Computed values

rhombohedral CdS2Zn [R3m]; PBEsol; unit cell volume (hexagonal axes): 263.4 Å³; number of formula units Z: 3
orthorhombic Hf3NSi [Cmcm]; r2SCAN; unit cell volume (20 atoms): 316.4 Å³; volume per atom: 15.82 Å³